Cr2O8Pt (space group C2/m, monoclinic) | r2SCAN+D4 | unit cell volume 280.9 Å³ | number of atoms in the cell 22
GaLuNY2 (space group P4/mmm, tetragonal) | r²SCAN | unit cell volume (5 atoms) 102.9 Å³
SiSn (space group Pmna, orthorhombic) | r²SCAN | unit cell volume (8 atoms) 212.7 Å³ | volume per atom 26.59 Å³
Br2CsKO8 (space group R-3m, rhombohedral) | PBEsol | unit cell volume (hexagonal axes) 669.5 Å³ | number of atoms in the cell 36